Simulation summary

r²SCAN + spin-orbit coupling run on Cu2SiO3 [Imm2, No. 44], free holes (remark: The undoped crystal's own electrons and holes change the coefficient by 10 μV/K or more up to 10¹⁸ per cm³ at 600 K and up to 10¹⁹ at 900 K, and the second set's often at heavier doping and lower temperature too. Those values, of which some even have their sign reversed, hang on the gap, and on giving electrons and holes the same relaxation time. r2SCAN usually makes a gap too narrow. HSE06 gives these bands a gap of 2.34 eV; The holes are so heavy that they may hop rather than move in bands, which the calculation assumes) finished: thermoelectric power at 600 K and a carrier density of 1e+18 cm⁻³ = 825 μV/K, thermoelectric power at 600 K and a carrier density of 1e+19 cm⁻³ = 651 μV/K, thermoelectric power at 600 K and a carrier density of 1e+20 cm⁻³ = 453 μV/K, thermoelectric power at 600 K and a carrier density of 1e+21 cm⁻³ = 257 μV/K
HSE06 + spin-orbit coupling run on Mg2Ti3O8 [P6_3mc, No. 186], electrons as charge carriers finished: thermoelectric power at 600 K and a carrier density of 1e+18 cm⁻³ = -804 μV/K, thermoelectric power at 600 K and a carrier density of 1e+19 cm⁻³ = -606 μV/K, thermoelectric power at 600 K and a carrier density of 1e+20 cm⁻³ = -408 μV/K, thermoelectric power at 600 K and a carrier density of 1e+21 cm⁻³ = -211 μV/K
HSE06 + spin-orbit coupling run on Cs5Nb2S4Cl9 [Immm, No. 71], electrons as charge carriers (remark: The electrons are so heavy that they may hop rather than move in bands, which the calculation assumes) finished: thermoelectric power at 600 K and a carrier density of 1e+18 cm⁻³ = -725 μV/K, thermoelectric power at 600 K and a carrier density of 1e+19 cm⁻³ = -526 μV/K, thermoelectric power at 600 K and a carrier density of 1e+20 cm⁻³ = -327 μV/K, thermoelectric power at 600 K and a carrier density of 1e+21 cm⁻³ = -112 μV/K
HSE06 + spin-orbit coupling run on cubic Cs2AgBiCl6, free holes finished: thermoelectric power at 600 K and a carrier density of 1e+18 cm⁻³ = 613 μV/K, thermoelectric power at 600 K and a carrier density of 1e+19 cm⁻³ = 415 μV/K, thermoelectric power at 600 K and a carrier density of 1e+20 cm⁻³ = 225 μV/K, thermoelectric power at 600 K and a carrier density of 1e+21 cm⁻³ = 58 μV/K